I4/mcm Ta5Si3(101) on C2/c Ta2O5(100) by r²SCAN+rVV10 (remark: this method failed a lab check: work of separation) → work of separation per unit area 2.28 J/m2
cubic Cu15Si4 (100)/tetragonal V3S (110) junction by r²SCAN+rVV10 → work of separation per unit area 2.79 J/m2, minimum interfacial distance 2.34 Å, Φ(Cu15Si4) − Φ(V3S) 1.16 eV
yttrium (0001) deposited on Ta-terminated CuAl2-type ditantalum boride (001) by r²SCAN+rVV10 → interface separation energy 3.04 J/m2, W_ad (capped at 2γ_metal) 2.42 J/m2, Young–Dupré contact angle 0 °, separation between the metal and substrate slabs 2.77 Å
hexagonal PtSn (10-10)/cubic NdPdBi (110) junction by r²SCAN+rVV10 (remark: this method failed a lab check: work of separation) → work of separation per unit area 1.51 J/m2
hexagonal cobalt (10-10)/tetragonal lanthanum oxyfluoride (001) junction, fit 3 by r²SCAN+rVV10 (remark: this method failed a lab check: work of separation) → work of separation per unit area 1.11 J/m2
cubic NbIr3 (110)/orthorhombic yttrium monosilicide (111) junction by r²SCAN+rVV10 → work of separation per unit area 4.32 J/m2, minimum interfacial distance 2.35 Å, Φ(NbIr3) − Φ(YSi) 0.96 eV
platinum (111) deposited on C40-type tantalum disilicide (10−11) by r²SCAN+rVV10 (remark: this method failed its lab check) → interface separation energy 4.43 J/m2, Young–Dupré contact angle 0 °
rhombohedral barium hexafluorostannate (10-10)/cubic silicon (100) junction by r²SCAN+rVV10 → work of separation per unit area 0.462 J/m2, minimum interfacial distance 1.78 Å, interface dipole -0.982 eV
iridium (001) deposited on orthorhombic perovskite-type calcium zirconate (001) by r²SCAN+rVV10 (remark: this method failed a lab check: a work of adhesion's change between two substrates) → interface separation energy 2.10 J/m2, W_ad (capped at 2γ_metal) 2.10 J/m2, Young–Dupré contact angle 114 °
hexagonal Y5Ge3 (10-10)/cubic copper (110) junction, fit 2 by r²SCAN+rVV10 → work of separation per unit area 3.03 J/m2, minimum interfacial distance 2.64 Å, Φ(Y5Ge3) − Φ(Cu) -1.49 eV
rhombohedral bismuth (01-12)/cubic dysprosium dihydride (110) junction, fit 3 by r²SCAN+rVV10 → work of separation per unit area 1.07 J/m2, minimum interfacial distance 2.89 Å, Φ(Bi) − Φ(DyH2) 2.28 eV
P4mm PbTiO3(100) on P21/m In6S7(101) by r²SCAN+rVV10 → work of separation per unit area 0.583 J/m2, minimum interfacial distance 2.15 Å, interface dipole -0.686 eV
cubic NdHg (110)/trigonal zirconium diselenide (0001) junction by r²SCAN+rVV10 (remark: this method failed a lab check: work of separation) → work of separation per unit area 1.41 J/m2
cubic beryllium telluride (110)/tetragonal CdZnTe2 (100) [zincblende (110)] junction by r²SCAN+rVV10 → work of separation per unit area 0.157 J/m2, minimum interfacial distance 3.84 Å, interface dipole -0.101 eV
cubic silver (111)/tetragonal calcium molybdate (101) junction by r²SCAN+rVV10 (remark: this method failed a lab check: work of separation) → work of separation per unit area 0.575 J/m2
orthorhombic indium(I) bromide (110)/orthorhombic molybdenum trioxide (100) junction by r²SCAN+rVV10 → work of separation per unit area 0.319 J/m2, minimum interfacial distance 2.81 Å
orthorhombic iridium monosilicide (101)/cubic scandium nitride (100) junction by r²SCAN+rVV10 (remark: this method failed a lab check: work of separation) → work of separation per unit area 2.16 J/m2
cubic cadmium selenide (110)/cubic indium phosphide (110) junction by r²SCAN+rVV10 → work of separation per unit area 1.30 J/m2, minimum interfacial distance 2.51 Å, interface dipole 0.0765 eV
orthorhombic CaTi2O4 (001)/orthorhombic InGaN2 (010) [wurtzite (10-10)] junction by r²SCAN+rVV10 (remark: this method failed a lab check: work of separation) → work of separation per unit area 2.03 J/m2
tetragonal protactinium (110)/indium monoselenide (0001) (P-6m2) junction by r²SCAN+rVV10 (remark: this method failed a lab check: work of separation) → work of separation per unit area 1.53 J/m2
Pm-3m HoMg(110) on P63/mmc V2AlC(0001) by r²SCAN+rVV10 → work of separation per unit area 3.23 J/m2, minimum interfacial distance 2.73 Å, Φ(HoMg) − Φ(V2AlC) -1.06 eV
gold (111) deposited on fluorite-type nickel disilicide (110) by r²SCAN+rVV10 → interface separation energy 2.33 J/m2, W_ad (capped at 2γ_metal) 2.33 J/m2, Young–Dupré contact angle 25 °, separation between the metal and substrate slabs 2.11 Å
trigonal magnesium iodide (0001)/monoclinic strontium metasilicate (10-1) junction by r²SCAN+rVV10 → work of separation per unit area 0.203 J/m2, minimum interfacial distance 3.06 Å, interface dipole -0.135 eV
P42/n Hf3Ge(110) on C2/c NdNbO4(010) by r²SCAN+rVV10 (remark: this method failed a lab check: work of separation) → work of separation per unit area 2.40 J/m2